DFT results

r²SCAN gives BaCa<sub>4</sub>Cu<sub>2</sub>N<sub>4</sub> (space group P4/ncc) a mean on site force constant (Ba) of 67 N/m, a mean on site force constant (Ca) of 119 N/m, a mean on site force constant (Cu) of 178 N/m and a mean on site force constant (N) of 152 N/m.
r²SCAN predicts that NaCu<sub>3</sub>F<sub>7</sub> (space group C2/c) has a mean on site force constant (Na) of 38 N/m, a mean on site force constant (Cu) of 253 N/m and a mean on site force constant (F) of 120 N/m.
r2SCAN+rVV10 gives Ag<sub>3</sub>NbTe<sub>4</sub> (space group P-43m) a mean on site force constant (Ag) of 78 N/m, a mean on site force constant (Nb) of 230 N/m and a mean on site force constant (Te) of 125 N/m.
r²SCAN gives Ga<sub>2</sub>AlCrSe<sub>6</sub> (space group C2/c) a mean on site force constant (Ga) of 149 N/m, a mean on site force constant (Al) of 107 N/m, a mean on site force constant (Cr) of 156 N/m and a mean on site force constant (Se) of 130 N/m.